{"compound": "SrHfO3/SrxCa1−xHfO3 (x = 0.5) heterostructure, coherently strained to (001)-oriented Sr0.5Ca0.5HfO3", "method": "a dielectric-dependent hybrid+SOC", "remark": "this method failed a lab check: barrier for electrons", "conduction band lineup (Sr0.5Ca0.5HfO3 measured from SrHfO3) [eV]": 0.133}
{"compound": "LaMgCu4", "space_group": "F-43m", "system": "(100) surface", "method": "r2SCAN meta-GGA", "workfunction [eV]": 3.63}
{"compound": "monoclinic Ba2WO3F4", "space_group": "Cc", "system": "O vacancy, Wyck. 4a, frac. coords. 0.06 0.41 0.18, most defect-favoring growth limit", "method": "r2SCAN with HSE06 band edges", "remark": "further charges may be stable", "E_form (EF at midgap) [eV]": -0.71}
{"compound": "hexagonal LaNbSi3", "space_group": "P6_3/mmc", "method": "r2SCAN meta-GGA", "modulus of rigidity [GPa]": 80, "elastic modulus (E) [GPa]": 196}
{"compound": "ReO2F3", "space_group": "P21/c", "system": "holes", "method": "r2SCAN+SOC", "remark": "The holes are so heavy that they may hop rather than move in bands, which the calculation assumes", "Seebeck coefficient (1e+18 cm⁻³ doping, 300 K) [uV/K]": 808, "Seebeck coefficient (1e+19 cm⁻³ doping, 300 K) [uV/K]": 609, "Seebeck coefficient (1e+20 cm⁻³ doping, 300 K) [uV/K]": 411, "Seebeck coefficient (1e+21 cm⁻³ doping, 300 K) [uV/K]": 217}
{"compound": "RhPd2Bi", "space_group": "P4/mmm", "method": "r2SCAN meta-GGA", "formation energy [eV atom⁻¹]": -0.13}
{"compound": "triclinic C26H28O2S4", "space_group": "P-1", "method": "r2SCAN+rVV10", "average QTAIM charge of C [e]": 0.04, "average QTAIM charge of H [e]": 0.02, "average QTAIM charge of O [e]": -1.18, "average QTAIM charge of S [e]": 0.18}
{"compound": "rhombohedral La2ZnHfO6", "space_group": "R-3", "system": "keeping the La2ZnPtO6 lattice", "method": "DFT (PBEsol)", "remark": "without LO-TO splitting", "highest phonon wavenumber at q = 0 (without LO–TO splitting) [cm⁻¹]": 750}
{"compound": "tetragonal Al2SbP", "space_group": "P-4m2", "method": "HSEsol", "calculated E_gap [eV]": 1.15}
{"compound": "monoclinic MgHf7S12", "space_group": "C2/m", "system": "without spin polarization", "method": "r2SCAN meta-GGA", "formation energy [eV atom⁻¹]": -1.75}
{"compound": "cubic LaPd3S4", "space_group": "Pm-3n", "method": "r2SCAN meta-GGA", "modulus of rigidity [GPa]": 35.8, "elastic modulus (E) [GPa]": 96.7, "Poisson ratio (ν)": 0.35, "ρ [g/cc]": 6.28, "bulk modulus of elasticity [GPa]": 108, "universal anisotropy factor AU": 0.01}
{"compound": "monoclinic BiCdO2Br", "space_group": "P2_1/m", "method": "r2SCAN+rVV10", "nearest-neighbour Bi–O distance [Å]": 2.12, "nearest-neighbour Cd–O distance [Å]": 2.26, "nearest-neighbour Cd–Br distance [Å]": 2.70}
{"compound": "rhombohedral K6AmO6", "space_group": "R-3", "method": "r2SCAN meta-GGA", "magnitude of the Am spin magnetic moment with spin-orbit coupling [μ_B]": 3.07, "magnitude of the O spin magnetic moment with spin-orbit coupling [μ_B]": 0.10, "spin contribution to the total magnetic moment with SOC [μB per formula unit]": 2.86}
{"compound": "tetragonal potassium tetraperoxoniobate", "space_group": "I-42m", "system": "electron carriers", "method": "r2SCAN+SOC", "Seebeck coefficient (1e+18 cm⁻³ doping, 300 K) [uV/K]": -626, "Seebeck coefficient (1e+19 cm⁻³ doping, 300 K) [uV/K]": -429, "Seebeck coefficient (1e+20 cm⁻³ doping, 300 K) [uV/K]": -237, "Seebeck coefficient (1e+21 cm⁻³ doping, 300 K) [uV/K]": -81}
{"compound": "InAl3O6", "space_group": "R-3", "method": "r2SCAN meta-GGA", "harmonic mean of the directional hole effective masses [m0]": 1.960}
{"compound": "tetragonal LiTl2CuSe4", "space_group": "I-4", "method": "r2SCAN+rVV10", "1D u_rms(Li) at 0 K [Å]": 0.092, "1D u_rms(Tl) at 0 K [Å]": 0.041, "1D u_rms(Cu) at 0 K [Å]": 0.055, "1D u_rms(Se) at 0 K [Å]": 0.046}
{"compound": "CsMn2SbBr2", "space_group": "P222", "method": "r2SCAN meta-GGA", "maximum atomic magnetic moment μ_max [μ_B]": 4.35, "volume magnetization μ0M [T]": 0.14, "ferromagnetic stabilization energy relative to the lowest competing magnetic order [meV per magnetic atom]": -206}
{"compound": "Cu3NbS4 (110) covered by Dy2O3 (110)", "method": "r2SCAN+rVV10 with HSE06 band edges", "remark": "4f levels left out", "valence band lineup (Dy2O3 measured from Cu3NbS4) [eV]": -2.08, "conduction band lineup (Dy2O3 measured from Cu3NbS4) [eV]": 0.84}
{"compound": "La0.5Y0.5AlO3/SrTiO3 on LaAlO3(001)", "method": "a dielectric-dependent hybrid+SOC", "valence band lineup (La0.5Y0.5AlO3 measured from SrTiO3) [eV]": -0.290, "calculated band gap of La0.5Y0.5AlO3 [eV]": 6.62, "calculated band gap of SrTiO3 [eV]": 3.71}
{"compound": "monoclinic Ca2InBi3", "space_group": "C2/c", "method": "r2SCAN+rVV10", "density of states at the Fermi level [per eV per atom]": 0.43}
{"compound": "CoNbTe5", "space_group": "Cmcm", "method": "r2SCAN+rVV10", "R(450 nm) [%]": 42, "R(550 nm) [%]": 43, "R(633 nm) [%]": 44, "R(650 nm) [%]": 44}
{"compound": "orthorhombic Li3Tc4ON7", "space_group": "Cmc2_1", "system": "without spin polarization", "method": "r2SCANh", "calculated minimum direct band gap [eV]": 1.72, "ρ [g/cc]": 6.10}
{"compound": "FrAcSe2", "space_group": "R-3m", "method": "r2SCAN+rVV10 shifted to the HSE06 gap", "photon energy hν at the 1 per micron onset of direct absorption [eV]": 3.34, "calculated absorption threshold measured from the band-gap energy [eV]": 0.16, "photon energy hν at the 10 per micron onset of direct absorption [eV]": 3.58, "direct optical absorption coefficient α at λ = 589 nm [per μm]": 0.00, "maximum theoretical PV efficiency for a 0.5-micrometer-thick absorber (direct absorption only) [%]": 1.9}
{"compound": "tetragonal YPt3B", "space_group": "P4mm", "method": "r2SCAN meta-GGA", "second-order elastic constant C11 [GPa]": 272, "second-order elastic constant C12 [GPa]": 162, "second-order elastic constant C13 [GPa]": 158, "second-order elastic constant C33 [GPa]": 261, "second-order elastic constant C44 [GPa]": 49.9, "second-order elastic constant C66 [GPa]": 125}
{"compound": "orthorhombic Ti3BiN", "space_group": "Cmcm", "method": "r2SCAN meta-GGA", "small-sphere absorption in water over the 400–700 nm range [μm²/μm³]": 15, "small-sphere absorption in water over the 700–1350 nm range [μm²/μm³]": 5.5}
{"compound": "tetragonal LaIn2Sn", "space_group": "P4/mmm", "method": "r2SCAN meta-GGA", "Im ε_inter at ħω = 0.5 eV": 81, "Im ε_inter at ħω = 0.75 eV": 54, "Im ε_inter at ħω = 1 eV": 33, "Im ε_inter at ħω = 1.25 eV": 29, "Im ε_inter at ħω = 1.5 eV": 27, "Im ε_inter at ħω = 2 eV": 19}
{"compound": "orthorhombic dipotassium cyanurate", "space_group": "Cmcm", "method": "r2SCAN shifted to the HSE06 gap", "refractive index for 589 nm light polarised parallel to the a-axis": 1.78, "refractive index at 589 nm for light polarized along b": 1.83, "refractive index along the c axis at 589 nm": 1.48}
{"compound": "trigonal CdZnSe2", "space_group": "P3m1", "system": "Cd-site In", "method": "r2SCAN+rVV10 with HSE06 band edges", "(+1/0) defect level above the top of the valence band [eV]": 1.74, "(+1/0) defect level below the bottom of the conduction band [eV]": 0.02}
{"compound": "orthorhombic Sr3Pd3Al8", "space_group": "Immm", "method": "r2SCAN meta-GGA", "plasma frequency ωp [eV]": 3.50, "rms electron group velocity at EF [×10⁵ m/s]": 6.11, "bulk resistivity × electron mean free path [×10⁻¹⁶ Ω m²]": 25.6, "smallest principal plasma frequency [eV]": 3.05, "largest principal value of ωp [eV]": 3.85, "resistivity × MFP along the best axis [×10⁻¹⁶ Ω m²]": 20.7}
{"compound": "monoclinic Al7BN8", "space_group": "Cm", "system": "B-site Be", "method": "r2SCAN with HSE06 band edges", "remark": "further charges may be stable", "ZPL (e⁻ capture at q = 0) [eV]": 4.02, "lattice reorganization energy λ (e⁻ capture, initial q = 0) [eV]": 1.05, "average vibrational quantum for electron capture by a centre of charge 0 [meV]": 69, "Huang–Rhys factor S (lower bound, electron capture, q = 0)": 15.1, "classical barrier for electron capture by multiphonon emission at a center of charge 0 [eV]": 2.11, "PL peak position for radiative electron capture by the 0 charge state [eV]": 2.98}
{"compound": "cubic Ga7AlSb8", "space_group": "F-43m", "system": "holes", "method": "r2SCAN+SOC", "remark": "The undoped crystal's own electrons and holes change the coefficient by 10 μV/K or more up to 10¹⁸ per cm³ at 600 K and up to 10¹⁹ at 900 K, and the second set's often at heavier doping and lower temperature too. Those values, of which some even have their sign reversed, hang on the gap, and on giving electrons and holes the same relaxation time. r2SCAN usually makes a gap too narrow. HSE06 gives these bands a gap of 0.76 eV", "Seebeck coefficient (1e+18 cm⁻³ doping, 300 K) [uV/K]": 388, "Seebeck coefficient (1e+19 cm⁻³ doping, 300 K) [uV/K]": 200, "Seebeck coefficient (1e+20 cm⁻³ doping, 300 K) [uV/K]": 68}
{"compound": "CeCoOs", "space_group": "Imma", "method": "r2SCAN meta-GGA", "Ce 5d projected DOS at the Fermi level (states/eV per Ce atom)": 0.50, "Ce 4f projected DOS at the Fermi level (states/eV per Ce atom)": 1.51, "Co 3d projected DOS at the Fermi level (states/eV per Co atom)": 0.46, "Os 5d projected DOS at the Fermi level (states/eV per Os atom)": 0.44}